Simulation summary

DFT-PBEsol gives La₂Se₃ (P3̄m1) a lowest optical phonon at the zone centre (negative if imaginary) of 67.78 cm⁻¹.

DFT-PBE gives SnSiGe2 (P-4m2) a lowest optical phonon at the zone centre (negative if imaginary) of 49.39 cm⁻¹.

DFT-PBEsol predicts that AlGaN₃Sc (P3m1) has a lowest optical phonon at the zone centre (negative if imaginary) of 134.7 cm⁻¹, a mean electronic relative permittivity of 8.013, a mean lattice thermal conductivity at 300 K of 10.05 W/(m K), a lattice thermal conductivity across the c axis at 300 K of 11.09 W/(m K), a lattice thermal conductivity along the c axis at 300 K of 7.966 W/(m K) and a mean lattice thermal conductivity at 300 K with a single isotope of each element of 10.08 W/(m K).

DFT-PBEsol gives CN₂Zr₃ (I4/mmm) a lowest optical phonon at the zone centre (negative if imaginary) of 176.6 cm⁻¹, a resistivity from phonons at 300 K (in the basal plane) of 11.62 μΩ cm, a resistivity from phonons at 300 K (along c) of 17.65 μΩ cm, an electron-phonon coupling constant λ of 0.477 and an electrons' mean free path at 300 K of 8.397 nm.